Calculated properties

orthorhombic ZrFe6Ga6 (space group Immm) was studied in PBEsol+DMFT at 600 K with a fixed double counting, paramagnetic, where its DMFT bandgap Eg in the PM phase equals 0.0 eV, its effective mass enhancement from dynamical mean-field theory equals 3.9, its coefficient of the T-linear electronic heat capacity per formula unit in DMFT equals 260.3 mJ/(mol K²), its largest DMFT instantaneous local moment m_inst along the spin quantisation axis equals 2.20 μ_B and its maximum single-axis long-lived local moment of the paramagnetic phase from DMFT equals 1.5 μ_B.

RbPdF3 (space group Pm-3m) (double counting: following, kelvin: 600) was studied in PBEsol+DMFT at 600 K, paramagnetic, where its DMFT bandgap Eg in the PM phase equals 3.5 eV and its maximum single-axis long-lived local moment of the paramagnetic phase from DMFT equals 1.8 μ_B.

tetragonal Cs2CrSnCl6 (space group I4/mmm) (u: 4.4, double counting: following, kelvin: 600) was studied in PBEsol+DMFT at 600 K with U = 4.4 eV, paramagnetic, where its DMFT bandgap Eg in the PM phase equals 0.8 eV, its maximum single-axis long-lived local moment of the paramagnetic phase from DMFT equals 3.9 μ_B and its largest DMFT instantaneous local moment m_inst along the spin quantisation axis equals 3.99 μ_B.

tetragonal KFeCoP2 (space group I-4m2) (double counting: fixed, kelvin: 600) was studied in PBEsol+DMFT at 600 K with a fixed double counting, paramagnetic, where its DMFT bandgap Eg in the PM phase equals 0.0 eV, its effective mass enhancement from dynamical mean-field theory equals 1.3, its coefficient of the T-linear electronic heat capacity per formula unit in DMFT equals 6.6 mJ/(mol K²), its maximum single-axis long-lived local moment of the paramagnetic phase from DMFT equals 0.2 μ_B and its largest DMFT instantaneous local moment m_inst along the spin quantisation axis equals 1.73 μ_B.

tetragonal KCo4O8 (space group I4/m) (u: 7.4, double counting: following, kelvin: 600) was studied in PBEsol+DMFT at 600 K with U = 7.4 eV, paramagnetic, where its DMFT bandgap Eg in the PM phase equals 0.0 eV, its effective mass enhancement from dynamical mean-field theory equals 1.8, its coefficient of the T-linear electronic heat capacity per formula unit in DMFT equals 95.6 mJ/(mol K²), its maximum single-axis long-lived local moment of the paramagnetic phase from DMFT equals 0.5 μ_B and its largest DMFT instantaneous local moment m_inst along the spin quantisation axis equals 1.46 μ_B.

2H-BaCoO3 (space group P63/mmc) (double counting: following, kelvin: 300) was studied in PBEsol+DMFT at 300 K, paramagnetic, where its DMFT bandgap Eg in the PM phase equals 0.0 eV, its effective mass enhancement from dynamical mean-field theory equals 2.7, its coefficient of the T-linear electronic heat capacity per formula unit in DMFT equals 54.7 mJ/(mol K²), its maximum single-axis long-lived local moment of the paramagnetic phase from DMFT equals 0.7 μ_B and its largest DMFT instantaneous local moment m_inst along the spin quantisation axis equals 1.56 μ_B.

Within PBEsol+DMFT at 600 K with a fixed double counting, paramagnetic, cubic Fe6Co9Cu (space group Pm-3m) (double counting: fixed, kelvin: 600) is found to have a DMFT bandgap Eg in the PM phase of 0.0 eV, a maximum single-axis long-lived local moment of the paramagnetic phase from DMFT of 2.4 μ_B and a largest DMFT instantaneous local moment m_inst along the spin quantisation axis of 2.70 μ_B.

HfV2H4 (space group I41/a) was studied in PBEsol+DMFT at 600 K with a fixed double counting, paramagnetic, where its DMFT bandgap Eg in the PM phase equals 0.0 eV, its effective mass enhancement from dynamical mean-field theory equals 1.2, its coefficient of the T-linear electronic heat capacity per formula unit in DMFT equals 11.0 mJ/(mol K²), its largest DMFT instantaneous local moment m_inst along the spin quantisation axis equals 1.89 μ_B and its maximum single-axis long-lived local moment of the paramagnetic phase from DMFT equals 0.2 μ_B.

Within PBEsol+DMFT at 600 K with a fixed double counting, paramagnetic, Mn2Os (space group Pnma) (double counting: fixed, kelvin: 600) is found to have a DMFT bandgap Eg in the PM phase of 0.0 eV, a maximum single-axis long-lived local moment of the paramagnetic phase from DMFT of 2.1 μ_B and a largest DMFT instantaneous local moment m_inst along the spin quantisation axis of 2.87 μ_B.

hexagonal V3S4 (space group P63/m) (double counting: fixed, kelvin: 600) was studied in PBEsol+DMFT at 600 K with a fixed double counting, paramagnetic, where its DMFT bandgap Eg in the PM phase equals 0.0 eV, its effective mass enhancement from dynamical mean-field theory equals 2.7, its coefficient of the T-linear electronic heat capacity per formula unit in DMFT equals 36.8 mJ/(mol K²), its maximum single-axis long-lived local moment of the paramagnetic phase from DMFT equals 1.2 μ_B and its largest DMFT instantaneous local moment m_inst along the spin quantisation axis equals 2.17 μ_B.

hexagonal CrH (space group P63/mmc) (kelvin: 600) was studied in PBEsol+DMFT at 600 K, paramagnetic, where its DMFT bandgap Eg in the PM phase equals 0.0 eV, its effective mass enhancement from dynamical mean-field theory equals 1.9, its coefficient of the T-linear electronic heat capacity per formula unit in DMFT equals 5.5 mJ/(mol K²), its DMFT persistent local moment equals 0.8 μ_B and its instantaneous on-site magnetic moment m_inst (DMFT) equals 2.32 μ_B.

Within PBEsol+DMFT at 600 K with a fixed double counting, paramagnetic, Mo2Co3Si Laves phase (double counting: fixed, kelvin: 600) is found to have a DMFT bandgap Eg in the PM phase of 0.0 eV, an effective mass enhancement from dynamical mean-field theory of 1.3, a coefficient of the T-linear electronic heat capacity per formula unit in DMFT of 27.7 mJ/(mol K²), a maximum single-axis long-lived local moment of the paramagnetic phase from DMFT of 0.2 μ_B and a largest DMFT instantaneous local moment m_inst along the spin quantisation axis of 1.78 μ_B.